Calculated properties

| Crystal | Symmetry | Case | Method | Result |
|---|---|---|---|---|
| YPSe3S | P-1 | N on S's site, in the growth that favours it most | r2SCAN+rVV10 with HSE06 band edges | E_f(q = +1, E_F = E_VBM) 1.39 eV; E_f(q = 0, E_F = E_VBM) 1.76 eV; E_f(q = -1, E_F = E_VBM) 2.70 eV |
| La4Pt2Au | I41/amd, tetragonal | - | r²SCAN | density of states at the Fermi energy including spin-orbit interaction 1.00 per eV per atom |
| LuAgSe2 | P212121, orthorhombic | - | r²SCAN | mass-specific isochoric heat capacity at 298 K 0.220 J/g·K |
| SrCaNI | P-3m1, trigonal | -0.5% biaxial strain in the (0001) plane | HSE | calculated bandgap 3.08 eV |